r2SCAN+rVV10 predicts that CsRbBr4Cl2 (space group Pmn2_1) has a unit cell volume of 538.1 Å³ and a number of atoms in the cell of 16. r²SCAN predicts that ZnAlPS (space group R3m) has a conventional cell volume (hexagonal axes) of 240.6 Å³ and a number of formula units Z of 3. r²SCAN gives TiTaAl2 (space group P4/mmm) a cell volume of 65.17 Å³ and a number of atoms in the cell of 4. HSE06+D3 predicts that C18H4F4N4S4 (space group P-1) has a unit cell volume (Z = 1) of 426.9 Å³. PBE predicts that ordered Sn0.75Si0.25O2 (space group C2/m) has a unit cell volume (24 atoms) of 272.2 Å³. vdW-DF3-opt1 gives LaPd2Au (space group P4/mmm) a cell volume V (4 atoms) of 76.54 Å³. PBE predicts that AuSbS2 (space group C2/m) has a unit cell volume of 175.9 Å³ and a number of atoms in the cell of 8. r2SCAN+rVV10 predicts that half-Heusler TiRuSb (space group F-43m) has a unit-cell volume (12 atoms) of 227.9 Å³. PET-OMat-S (machine-learned potential) gives NaLi2MoO4 (space group I-42m) (remark: doubtful: it relaxed to a cell whose proportions differ from the given one's by over 8%) a unit cell volume of 202.2 Å³ and a number of atoms in the cell of 16. SevenNet-0 (machine-learned potential) gives FePtMn2 (space group F-43m) a unit cell volume of 217.6 Å³, a number of atoms in the cell of 16 and a volume per atom of 13.60 Å³. HSE06 predicts that BaMgPd2In2 (space group P-3m1) has a conventional cell volume of 151.0 Å³ and a number of formula units Z of 1. r2SCAN+rVV10 predicts that AgIn36Te17Se18 (space group Cm) has a cell volume V of 4598 Å³, a number of atoms in the cell of 144 and a volume per atom of 31.93 Å³. r²SCAN gives Rh2P (space group Fm-3m) a unit cell volume of 167.0 Å³ and a number of atoms in the cell of 12. PET-OMat-S (machine-learned potential) gives Li2Sr2CTe (space group Pmn2_1) a conventional cell volume of 278.7 Å³ and a number of formula units Z of 2. MACE-MPA-0 (machine-learned potential) predicts that Fe3Pt2Ni7 (space group Pmmm) has a cell volume V (Z = 1) of 145.1 Å³. HSE06 predicts that Zr6CSb (space group R-3) has a cell volume (hexagonal axes, 24 atoms) of 500.5 Å³. PBEsol gives Zr7ReN8 (space group Fm-3m) a conventional cell volume of 734.7 Å³, a number of atoms in the cell of 64 and a volume per atom of 11.48 Å³. r²SCAN predicts that A15 Mo3Sn (space group Pm-3n) has a unit cell volume of 132.5 Å³ and a number of formula units Z of 2. r²SCAN gives WC-type WN a unit cell volume (Z = 1) of 20.32 Å³ and a volume per atom of 10.16 Å³. r2SCAN+rVV10 gives Rb2Zn5As4 (space group Cmcm) a cell volume V (Z = 4) of 954.4 Å³. r²SCAN gives Hf2SnO6 (space group Immm) a unit cell volume of 193.3 Å³, a number of formula units Z of 2 and a volume per atom of 10.74 Å³. SevenNet-l3i5 (machine-learned potential) gives ordered Cs0.75K0.25O2 (space group C2) a volume of the conventional unit cell of 562.3 Å³ and a number of atoms in the cell of 24. MEAM (force field) predicts that Fe3CoNi2 (space group P4/mmm) has a conventional cell volume (6 atoms) of 68.82 Å³ and a volume per atom of 11.47 Å³. PET-OMat-S (machine-learned potential) predicts that Sn4GeSiC2 (space group Pm) has a conventional cell volume of 187.1 Å³, a number of atoms in the cell of 8 and a volume per atom of 23.39 Å³. PBEsol predicts that Si-I has a unit-cell volume (8 atoms) of 160.6 Å³. r²SCAN gives anatase HfO2 a volume of the conventional unit cell (12 atoms) of 168.1 Å³ and a volume per atom of 14.01 Å³. LDA predicts that Y2HfP3 (space group I4/mmm) has a volume of the conventional unit cell of 236.5 Å³ and a number of atoms in the cell of 12. HSE06 gives Pd3Zn (space group Pm-3m) a cell volume V of 58.65 Å³ and a number of atoms in the cell of 4. r2SCAN+U+rVV10 gives Li5V2Mo3O10 (space group P-1) a volume of the unit cell of 192.0 Å³ and a number of atoms in the cell of 20. MACE-MPA-0 (machine-learned potential) gives Sn3SeTe2 (space group P-3m1) a unit-cell volume of 185.4 Å³ and a number of atoms in the cell of 6. r2SCAN+rVV10 predicts that Cs3U2NpS9 (space group P-3m1) has a cell volume V of 427.3 Å³, a number of formula units Z of 1 and a volume per atom of 28.49 Å³. r²SCAN gives KAu3S2 (space group P6_3/mmc) a cell volume (12 atoms) of 397.6 Å³ and a volume per atom of 33.13 Å³.